Calculated properties

| compound | space group | theory | unit-cell volume (Z = 8) [Å³] |
|---|---|---|---|
| Co₂CuP₂I₂ | F4̄3m | PBE | 1203 |